AlIr2ZrCa [No. 119]
functional: MACE-MPA-0 (machine-learned potential)
unit cell volume (10 atoms): 203.9 Å³
volume per atom: 20.39 Å³

AlFe3Mn [No. 14]
functional: DFT (r2SCAN)
volume of the conventional unit cell (Z = 4): 251.8 Å³
volume per atom: 12.59 Å³

Sn4NiLi4O12 [No. 7]
functional: DFT (r2SCAN)
conventional cell volume (42 atoms): 456.5 Å³
volume per atom: 10.87 Å³

ZnCaSi [No. 109]
functional: rVV10
unit-cell volume (12 atoms): 258.5 Å³

NaAlSi [P4/nmm]
functional: r2SCANh
conventional cell volume (Z = 2): 123.6 Å³

BiSnAg2In [No. 12]
functional: hybrid DFT (HSE06)
cell volume V: 509.5 Å³
number of atoms in the cell: 20

SnAlCu [No. 107]
functional: PET-OMat-S (machine-learned potential)
unit cell volume (Z = 2): 110.7 Å³
volume per atom: 18.45 Å³

Ta3W2Mo [P2/m]
functional: r2SCAN+SOC
volume of the unit cell (Z = 1): 100.7 Å³
volume per atom: 16.78 Å³